Calculated properties

LDA run on AlIrTiMg (space group F-43m), (110) surface plane, film thickness 4.4 Å (remark: doubtful: it includes the strain energy of another functional's geometry) finished: surface energy = 1.78 J/m2
PBEsol run on Al2Ru7 (space group P-3m1) finished: calculated band gap = 0.00 eV
r2SCAN run on ordered Mg0.5Cd0.5Se (space group Amm2), under biaxial strain of -0.5% in the (100) plane finished: onset of strong absorption (10 per μm) = 3.267 eV, reflectance at 589 nm = 19.64 %, refractive index at 589 nm = 2.586, extinction coefficient at 589 nm = 0.118, refractive index at 193 nm = 2.263, extinction coefficient at 193 nm = 1.447
optB88-vdW run on AlGaNAs (space group Pmn2_1) finished: density of states within about 0.4 eV of the Fermi level = 0.058 states/eV per atom